Computed values

Within DFT-PBEsol, ZrMnIn3 (space group #10) (remark: not the ground state) is found to have a unit cell volume of 201.1 Å³, a number of atoms in the cell of 10 and a volume per atom of 20.11 Å³.
diruthenium phosphide (space group #225) was studied in DFT-r2SCAN, where its unit cell volume (Z = 4) equals 167.3 Å³.
AgHg3Cd8Se12 (space group P1) was studied in r2SCANh, where its unit cell volume equals 685.9 Å³ and its number of formula units Z equals 1.
cesium peroxide (space group #64) was studied in DFT-PBEsol, where its unit cell volume equals 403.1 Å³, its number of atoms in the cell equals 16 and its volume per atom equals 25.19 Å³.
Within DFT-PBEsol, Pd4PtSe (space group #12) is found to have a unit cell volume of 179.9 Å³ and a number of formula units Z of 2.
Within DFT-PBEsol, MgZnSi2O6 (space group #146) is found to have a unit cell volume (hexagonal axes) of 268.1 Å³ and a number of formula units Z of 3.
Within DFT-r2SCAN, CuGaCl4 (space group #218) is found to have a unit cell volume of 1162 Å³, a number of atoms in the cell of 36 and a volume per atom of 32.27 Å³.
Within SevenNet-0 (machine-learned potential), stannite-type copper manganese tin sulfide is found to have a unit cell volume (16 atoms) of 330.1 Å³.
LaTi3 (space group #187) was studied in DFT-r2SCAN, where its unit cell volume equals 83.01 Å³ and its number of atoms in the cell equals 4.
Zn3S2Te (space group #186) was studied in DFT-r2SCAN, where its unit cell volume equals 269.0 Å³ and its number of atoms in the cell equals 12.
Ba8ScZr7O24 (space group #221) was studied in r2SCAN0, where its unit cell volume (40 atoms) equals 585.2 Å³ and its volume per atom equals 14.63 Å³.
Within PET-OMat-S (machine-learned potential), Co3AgCu3 (space group #160) is found to have a unit cell volume (hexagonal axes, Z = 3) of 259.3 Å³.
Within DFT-r2SCAN, CsAu (space group F-43m) is found to have a unit cell volume of 536.6 Å³, a number of formula units Z of 4 and a volume per atom of 67.07 Å³.
Pt8Cd (space group #139) was studied in GFN1-xTB (tight binding), where its unit cell volume equals 303.8 Å³ and its number of atoms in the cell equals 18.
Within r2SCAN+rVV10, C8H10CuNS (space group #146) is found to have a unit cell volume (hexagonal axes) of 1847 Å³ and a number of formula units Z of 9.
ScAl3O6 (space group #8) was studied in DFT (LDA), where its unit cell volume equals 186.9 Å³, its number of atoms in the cell equals 20 and its volume per atom equals 9.345 Å³.